DFT results

[DFT (r2SCAN)] Ba2Nb2O5N (Cmcm): net magnetization = 0.0 μB/atom
[DFT (r2SCAN)] terbium ruthenium phosphide Tb5Ru19P12 (P-62m, #189): bulk modulus = 224 GPa
[EAM (force field)] intermetallic W2Pt (I4/mcm, #140): min. optical phonon freq. at Γ (imag. as negative) = 93.25 1/cm
[r2SCAN shifted to the HSE06 gap] BaGeTeO6 (P312): photon energy hν at the 1 per micron onset of direct absorption = 5.59 eV, calculated onset energy in excess of the band gap Eg = 0.57 eV, photon energy hν at the 10 per micron onset of direct absorption = 5.88 eV, direct-transition absorption coefficient α(589 nm) = 0.00 per μm, ideal solar conversion efficiency of a 0.5 micron thick PV cell without phonon-assisted absorption = 0.0 %
[r2SCAN+rVV10] Sr5As2P6 (C2/m, #12): B/G ratio = 1.46, longitudinal sound velocity = 5.01 km/s, transverse acoustic velocity = 3.00 km/s, Debye velocity = 3.32 km/s, Debye temperature (ΘD) = 333 K, minimum lattice thermal conductivity = 0.69 W m⁻¹ K⁻¹
[DFT (r2SCAN)] intermetallic Y5Co2Bi (I4/mcm, #140): magnitude of the Co spin magnetic moment with spin-orbit coupling = 1.27 Bohr magnetons
[hybrid DFT (HSE06)] potassium sodium copper fluoride KNaCuF6 (P312, #149): maximum absolute local magnetic moment on Cu (atomic-sphere integration) = 0.53 Bohr magnetons, maximum absolute local magnetic moment on F (atomic-sphere integration) = 0.14 Bohr magnetons
[DFT (r2SCAN)] Au2Zn3 (P-3m1): DOS at EF = 0.29 per eV per atom
[DFT (r2SCAN)] FeCu2Al7 (P4/mnc), (101) surface, ending in CuAl over Al: vertical relaxation of surface aluminum (negative towards the centre of the slab) = -0.42 Å, vertical relaxation of surface copper (negative towards the centre of the slab) = -0.18 Å
[optPBE-vdW] Y2RuZnC (P4/mmm), +2% biaxial strain in the (100) plane: DOS near EF (about ±0.2 eV) = 0.345 states/eV per atom, E_strain = 14.27 meV atom⁻¹, average in-plane stress (tensile positive) = 5.720 GPa
[DFT (r2SCAN)] aluminum niobium oxide AlNbO4 (Pbcn, #60): energy above the convex hull = 17 meV atom⁻¹, cohesive energy per atom = 6.64 eV per atom, theoretical density = 5.07 g cm⁻³
[DFT (r2SCAN)] Ba3Sr4(BO3)3F5 (P6_3mc, #186): occupation n_2p per F atom = 5.8, occupied F 2p band center relative to the valence band maximum = -3.23 eV
[r2SCAN+rVV10] Ba2NiPaS5 (Cmc21): atomic volume = 25 Å3/atom
[DFT (r2SCAN)] intermetallic Ca2AgAu2Zn (Ibam, #72): calcium electric field gradient (Vzz) = 0.45 ×10²¹ V/m², (Vxx − Vyy)/Vzz at the Ca site = 0.48, magnitude of e²qQ/h at the Ca site = 0.445 MHz, highest NQR transition frequency for Ca = 0.093 MHz, silver electric field gradient (Vzz) = 1.98 ×10²¹ V/m², (Vxx − Vyy)/Vzz at the Ag site = 0.83
[mBEEF] KInSe2 (R-3m): harmonic average of the effective mass of holes over crystal directions = 0.632 m₀
[DFT (r2SCAN)] intermetallic YScMg6 (P-6m2, #187): bulk modulus = 44 GPa
[MS0] Ta3Cr (P4/mmm), (110) surface, 8.9 Å film (remark: doubtful: it includes the strain energy of another functional's geometry): specific surface energy = 2.6 J/m2
[DFT (r2SCAN)] intermetallic SrCoSn3 (I4mm, #107): strontium electric field gradient (Vzz) = 1.05 ×10²¹ V/m², (Vxx − Vyy)/Vzz at the Sr site = 0.00, magnitude of e²qQ/h at the Sr site = 7.71 MHz, highest NQR transition frequency for Sr = 1.29 MHz, cobalt electric field gradient (Vzz) = -1.20 ×10²¹ V/m², (Vxx − Vyy)/Vzz at the Co site = 0.00
[r2SCAN shifted to the HSE06 gap] Li8As2Po (Immm, #71): calculated onset energy in excess of the band gap Eg = 0.87 eV, photon energy hν at the 10 per micron onset of direct absorption = 3.19 eV, direct-transition absorption coefficient α(589 nm) = 0.0060 per μm, ideal solar conversion efficiency of a 0.5 micron thick PV cell without phonon-assisted absorption = 7.6 %
[r2SCAN+rVV10] C16H48Si8 (P-1): elastic modulus c11 = 15.7 GPa, elastic modulus c12 = 5.0 GPa, elastic modulus c13 = 3.5 GPa, elastic modulus c22 = 15.1 GPa, elastic modulus c23 = 4.8 GPa, elastic modulus c33 = 17.6 GPa
[PBEsol+SOC] L21 MnFe2Si: net magnetization = 0.8 μB/atom; vs experiment: saturation moment per atom = 0.44 μB (L2_1)
[DFT (r2SCAN)] TaRuGe (P-6m2): atomic volume = 15 Å3/atom
[r2SCAN+rVV10] NaAgC5O5·2H2O (Pbcm): occupation n_2p per O atom = 4.8, occupied O 2p band center relative to the valence band maximum = -4.27 eV
[DFT (r2SCAN)] monoclinic La2Ti2O7: energy above the convex hull = 0.0 meV atom⁻¹, cohesive energy per atom = 7.01 eV per atom, theoretical density = 5.76 g cm⁻³; vs experiment: density = 5.78 g/cm³ (monoclinic layered perovskite, theoretical density from unit cell)